With strained cells' levels (r²SCAN, without spin-orbit coupling), we obtain for ordered Sn₀.₅Ge₀.₅Te (space group #160) (temperature: 300, bands: hse06, carriers: electrons, doping: 19) an electrons' deformation potential of 2.8 eV.
Calculations on C12H14N4NiO6 (space group P-1) with r²SCAN+rVV10 shifted to the HSE06 gap yield an onset of direct absorption at 1 per μm of 3.97 eV, a theoretical onset above band gap of 0.54 eV, an onset of direct absorption at 10 per μm of 5.24 eV, a direct absorption at 589 nm of 0.00 per μm and an efficiency of an ideal solar cell 0.5 μm thick by direct absorption of 0.2 %.
Calculations on LiInCr₄O₈ (space group #216) with r²SCAN+U yield a mean electron mass of 1.10 m_e.
Calculations on NiIr2 (space group I4/mmm) with DFT-r2SCAN yield a unscreened plasma energy of free electrons of 7.59 eV, a least unscreened plasma energy over polarisations of 7.34 eV, a plasmonic quality −ε1/ε2 at 633 nm of 0.81, a sunlight absorbed by an opaque piece of 22 %, a daylight through a 10 nm film of 13 % and a width of hyperbolic range of 0.00 eV.
Calculations on YZn₁₀Al₂ (space group #69) with DFT-r2SCAN yield a bulk modulus of 92 GPa.
With DFT-r2SCAN, we obtain for NbV₂W₂ (space group #166) an elastic constant (C11) of 293 GPa, an elastic constant (C12) of 203 GPa, an elastic constant (C13) of 202 GPa, an elastic constant (C33) of 273 GPa, an elastic constant (C44) of 73.6 GPa and an elastic constant (C14) of 20.1 GPa.
Calculations on TaNb₁₄Ge (space group #123) with DFT-r2SCAN yield a volume of 17.9 Å³/atom.
With PET-OMat-S (machine-learned potential), we obtain for Nb2RuNi (space group P4/mmm) (remark: without LO-TO splitting) a top optical phonon of 245 cm-1.
Calculations on amorphous Si42Al23Ba23Sr12 oxynitride with 44% N with r²SCAN+rVV10 (remark: a learned potential made the glass; this method failed its lab check; its conductivities tend to be low) yield a Allen-Feldman thermal conductivity (600 K) of 0.761 W/(m K).
With DFT-r2SCAN, we obtain for ScMgZrTi (space group P4mm) a plasma frequency of 2.44 eV, a rms Fermi velocity of 2.62 ×10⁵ m/s, a resistivity times mean free path of 23.6 ×10⁻¹⁶ Ω m², a lowest plasma frequency of 1.94 eV, a highest plasma frequency of 2.66 eV and a resistivity times mean free path along best axis of 19.4 ×10⁻¹⁶ Ω m².
With DFT-r2SCAN, we obtain for Ca₂LaMg₃ (space group #123) a volume of 31.5 Å³/atom.
With HSE06 with spin–orbit coupling, we obtain for ordered Ga₀.₅Al₀.₅O (space group #166) a undoped Seebeck coefficient with scattering by density of states (300 K) of 220 μV/K, a undoped Seebeck coefficient with scattering by density of states (600 K) of 160 μV/K and a undoped Seebeck coefficient with scattering by density of states (900 K) of 125 μV/K.